* tetragonal Ti₅Ga₂Si (I4/mcm, tetragonal): r2SCAN energy above hull 79 meV/atom, cohesive energy 4.75 eV/atom, states at Fermi level 0.68 per eV per atom, unenhanced Sommerfeld coefficient 12.80 mJ/(mol K²), density 5.22 g/cm³
* orthorhombic Sc₂MgZn₈ (Immm, orthorhombic): r2SCAN energy above hull 102 meV/atom, cohesive energy 2.16 eV/atom, states at Fermi level 0.37 per eV per atom, unenhanced Sommerfeld coefficient 9.6 mJ/(mol K²), density 5.80 g/cm³
* tetragonal ThAgPO (P4/nmm, tetragonal): r2SCAN isochoric heat capacity (50 K) 28.4 J/(mol K), isochoric heat capacity (100 K) 55.2 J/(mol K), isochoric heat capacity (200 K) 80.8 J/(mol K), isochoric heat capacity (298 K) 90.0 J/(mol K), isochoric heat capacity (600 K) 97.2 J/(mol K), isochoric heat capacity (1000 K) 98.8 J/(mol K)
* Ir4Co (R-3m): PBEsol+DMFT electronic heat capacity coefficient γ 24.620 mJ/(mol K²)
* tetragonal CaPbMo₂O₈ (I4̄, tetragonal): PET-OMAD-S (machine-learned potential) mean linear thermal expansion coefficient at 300 K 15.95 10⁻⁶/K, mean Grüneisen parameter at 300 K 1.478, heat capacity at constant pressure at 300 K 238.7 J/(mol K), entropy at 298.15 K 288.6 J/(mol K)
* orthorhombic Pr₂Ga (Pnma, orthorhombic): r2SCAN energy above hull 18 meV/atom, states at Fermi level 0.88 per eV per atom, unenhanced Sommerfeld coefficient 6.24 mJ/(mol K²), density 6.72 g/cm³
* hexagonal K₂Pb₃(CO₃)₃F₂ (P6₃/mmc, hexagonal): r²SCAN+rVV10 vibrational entropy (50 K) 78 J/(mol K), vibrational entropy (100 K) 203 J/(mol K), vibrational entropy (200 K) 391 J/(mol K), vibrational entropy (298 K) 521 J/(mol K), vibrational entropy (600 K) 785 J/(mol K), vibrational entropy (1000 K) 1005 J/(mol K)
* trigonal La₂Pt₆Zn (P3̄m1, trigonal): r2SCAN energy above hull 39 meV/atom, cohesive energy 5.79 eV/atom, states at Fermi level 0.31 per eV per atom, unenhanced Sommerfeld coefficient 6.57 mJ/(mol K²), density 14.7 g/cm³, formation energy with spin-orbit coupling -0.923 eV/atom